Computed values

With DFT-r2SCAN, we obtain for the (10-10) surface of HfNiGa (P-62m) (ending in HfNiGa over Ga and, on the other side, ending in Ga over Ni) a mean surface energy γ of 2.24 J m⁻² and an isotropic part of the mean tensile surface stress of 2.0 N/m. Calculations on the (001) facet of Ge3SeS2 (P2_1/m) (S-terminated, with Ge beneath and, on the other side, Se-terminated, with Ge beneath) with r2SCAN+rVV10 yield a mean surface energy γ of 0.29 J m⁻² and an isotropic part of the mean tensile surface stress of 0.5 N/m. Calculations on the (101) facet of La6SnBi (P4/mmm) (terminated by 2 La, with LaSn beneath and, on the other side, LaBi-terminated, with 2 La beneath) with DFT-r2SCAN yield a mean surface energy γ of 0.88 J m⁻² and an isotropic part of the mean tensile surface stress of 1.0 N/m. Calculations on the (100) facet of YRh3O6 (Cmmm) (terminated by 2 O, with 2 Rh beneath and, on the other side, YRhO2-terminated, with 2 O beneath) with DFT-r2SCAN yield a mean surface energy γ of 1.82 J m⁻² and an isotropic part of the mean tensile surface stress of 1.2 N/m. With DFT-r2SCAN, we obtain for the (112) facet of EuPtAs (I4_1md) (Pt-terminated, with Eu beneath and, on the other side, As-terminated, with Eu beneath) a mean surface energy γ of 0.88 J m⁻² and an isotropic part of the mean tensile surface stress of 0.7 N/m. With DFT-r2SCAN, we obtain for the (001) facet of LaCoC2 (Cc) (La-terminated, with C beneath and, on the other side, Co-terminated, with C beneath) a mean surface energy γ of 2.05 J m⁻² and an isotropic part of the mean tensile surface stress of 1.0 N/m. With DFT-r2SCAN, we obtain for the (001) facet of Ba2BiCu2S5 (C2/m) (Ba-terminated, with CuS beneath and, on the other side, S-terminated, with Bi beneath) a mean surface energy γ of 0.53 J m⁻² and an isotropic part of the mean tensile surface stress of -0.1 N/m. Calculations on the (001) facet of Cu2Ga2TeS3 (C2) (Cu-terminated, with Te beneath and, on the other side, S-terminated, with Ga beneath) with DFT-r2SCAN yield a mean surface energy γ of 0.46 J m⁻² and an isotropic part of the mean tensile surface stress of 0.4 N/m.